compound  symmetry  case  method  remark  heat of formation [eV per atom]
Cs2TiClBr5  I4mm  -  GGA-PBEsol  -  -1.74
MgMn₂C  R3m, rhombohedral  -  rev-vdW-DF2  doubtful: it includes the strain energy of another functional's geometry  0.01
BaLa₂Ga₃  P4/mmm, tetragonal  -  GGA-PBEsol  -  -0.47
Mg₂HfGeO₆  R3, rhombohedral  ordered, space group R3, 54% unlike pairs  AM05  doubtful: it includes the strain energy of another functional's geometry  -2.58
Fe3Ni3P2  C2  -  r²SCAN  -  -0.36
Ba₂TaN₃  Cmcm, orthorhombic  -  r²SCAN  -  -1.28
CsSrVSe₄  P2₁/m, monoclinic  -  r2SCAN+rVV10  -  -1.45
Sr₃CoInO₆  R3̄c, rhombohedral  -  r2SCAN+U  -  -2.48